First-principles data

At the DFT-PBE level, CsCaCl3 (space group Cmcm) shows a cell volume V of 650.0 Å³ and a number of formula units Z of 4.
According to DFT (LDA), C15 ZrCo2 (space group Fd-3m) has a cell volume V of 306.1 Å³ and a number of formula units Z of 8.
At the DFT-r2SCAN level, rock-salt yttrium mononitride (space group Fm-3m) shows a volume of the unit cell of 117.4 Å³ and a number of formula units Z of 4.
According to PET-OMat-S (machine-learned potential), In8CoLa2 (space group P4/mmm) has a cell volume V of 278.3 Å³ and a number of formula units Z of 1.
At the DFT-HSE06 level, ScCaBa2Sb2 (space group P-4m2) shows a unit cell volume of 211.5 Å³, a number of formula units Z of 1 and a volume per atom of 35.26 Å³.
At the Stillinger-Weber (force field) level, Hg2Cd3S4Te (space group R3m) shows a conventional cell volume (hexagonal axes) of 792.1 Å³ and a number of atoms in the cell of 30.
At the PET-OMat-S (machine-learned potential) level, CuMo (space group Amm2) shows a cell volume (16 atoms) of 224.0 Å³.
According to MACE-MPA-0 (machine-learned potential), In5N2P2As (space group Imm2) has a volume of the unit cell of 447.6 Å³ and a number of formula units Z of 2.
At the r2SCAN+rVV10 level, rubidium fluoride (space group R3m) shows a unit-cell volume (hexagonal axes) of 784.8 Å³ and a number of formula units Z of 18.
At the DFT-PBE level, Nb2LiO4 (space group Pnnm) shows a cell volume (14 atoms) of 161.0 Å³ and a volume per atom of 11.50 Å³.
According to DFT-HSE06, AuPdTi2La (space group I4mm) has a volume of the unit cell of 214.8 Å³, a number of formula units Z of 2 and a volume per atom of 21.48 Å³.
At the DFT-HSE06 level, In2Al3LiS4Se4 (space group P-4) shows a volume of the conventional unit cell of 343.2 Å³, a number of formula units Z of 1 and a volume per atom of 24.52 Å³.